Within r2SCAN+rVV10, C<sub>14</sub>H<sub>20</sub>N<sub>2</sub>O<sub>2</sub>S (P-1, no. 2) is found to have a distance to the convex hull of 253 meV per atom, a cohesive energy (E<sub>coh</sub>) of 4.52 eV per atom and a density ρ of 1.31 g/cm3.
Within r2SCAN+rVV10, C<sub>10</sub>H<sub>15</sub>ClN<sub>4</sub>O<sub>2</sub>S (P-1, no. 2) is found to have a distance to the convex hull of 216 meV per atom, a cohesive energy (E<sub>coh</sub>) of 4.52 eV per atom and a density ρ of 1.53 g/cm3.